{"compound": "TlDyTe2", "space_group": "R-3m", "method": "r²SCAN", "energy of formation [eV/atom]": -1.3}
{"compound": "Cu₂O(110) (Pn-3m) with a GaP(110) (F-43m) overlayer", "method": "r2SCAN+rVV10 with HSE06 band edges", "valence offset (film less substrate) [eV]": -0.05, "conduction offset (film less substrate) [eV]": 0.21}
{"compound": "AuSbSe", "space_group": "Pca2₁", "method": "r2SCAN+rVV10", "mean Bader charge (Au) [e]": -0.28, "mean Bader charge (Sb) [e]": 0.70, "mean Bader charge (Se) [e]": -0.41}
{"compound": "orthorhombic Bi2Se3", "space_group": "Pnma", "system": "Se on Bi's site, site 4c at 0.01 0.25 0.17, in the growth that favours it most", "method": "r2SCAN+rVV10 with HSE06 band edges", "formation energy with Fermi level in mid gap [eV]": 0.65}
{"compound": "AgHg2GaSe4", "space_group": "Cm", "method": "HSE06 with spin-orbit coupling where it matters, over all directions", "mean electron mass [m_e]": 0.11}
{"compound": "In₂AgAsS₂", "space_group": "I-4m2", "system": "Li interstitial defect", "method": "a hydrogen-like model (on r2SCAN+rVV10's band mass)", "remark": "a hydrogen-like estimate", "defect's donor level, below the conduction-band bottom [eV]": 0.01, "defect's deepest level, from the nearer band edge [eV]": 0.01}
{"compound": "Ga₆Ca₅O₁₄", "space_group": "Cmc2₁", "system": "Ca antisite on the Ga site, 8b site (0.24, 0.1, 0.27)", "method": "r2SCAN with HSE06 band edges", "remark": "further charges may be stable", "transition level above valence band (0/-1) [eV]": 1.55, "transition level below conduction band (0/-1) [eV]": 3.35}
{"compound": "GaMgF₅", "space_group": "C222₁", "system": "interstitial F, at the chemical potential limit most favorable to the defect", "method": "r2SCAN with HSE06 band edges", "formation energy with Fermi level in mid gap [eV]": 1.83}
{"compound": "ordered Ba₀.₅Ca₀.₅N₂", "space_group": "C2", "method": "r²SCAN", "mean on site force constant (Ba) [N/m]": 107, "mean on site force constant (Ca) [N/m]": 79, "mean on site force constant (N) [N/m]": 334}
{"compound": "EuBa₆Cl₂F₁₂", "space_group": "P-6", "method": "r²SCAN", "other spins edge below the valence band top [eV]": 5.46, "other spins edge above the conduction band bottom [eV]": 0.06}
{"compound": "CsK2(CO3)2", "space_group": "C2/m", "method": "r²SCAN", "net moment [μB/atom]": 0.1}
{"compound": "hexagonal Al₂BaO₄", "space_group": "P6₃", "system": "N substitutional on O, multiplicity 6, Wyckoff letter c, fractional position 0.18, 0.68, 0.74", "method": "r2SCAN with HSE06 band edges", "remark": "further charges may be stable", "unpaired electrons (charge +3)": 0.00, "unpaired electrons (charge +2)": 1, "unpaired electrons (charge 0)": 1, "unpaired electrons (charge -1)": 0.00}
{"compound": "Mo₃W₄Ta", "space_group": "Pmmm", "method": "r²SCAN", "reflectance (450 nm) [%]": 55, "reflectance (550 nm) [%]": 56, "reflectance (633 nm) [%]": 59, "reflectance (650 nm) [%]": 59}
{"compound": "Ca₆S₅Se", "space_group": "C2/m", "system": "-1% [100] uniaxial strain", "method": "MACE-MPA-0 (machine-learned potential)", "volume [Å³/atom]": 24}
{"compound": "MgInBi2", "space_group": "P4/mmm", "method": "r2SCAN+rVV10", "mean Bader basin volume (Mg) [Å³]": 7.8, "mean Bader basin volume (In) [Å³]": 27.3, "mean Bader basin volume (Bi) [Å³]": 38.1}
{"compound": "wolframite-type MoMgO₄", "system": "Mo antisite on the Mg site, at the chemical potential limit most favorable to the defect", "method": "r2SCAN with HSE06 band edges", "formation energy with Fermi level at valence band top (charge +3) [eV]": -7.33, "formation energy with Fermi level at valence band top (charge +2) [eV]": -5.00, "formation energy with Fermi level at valence band top (charge +1) [eV]": -2.15, "formation energy with Fermi level at valence band top (charge 0) [eV]": 1.72}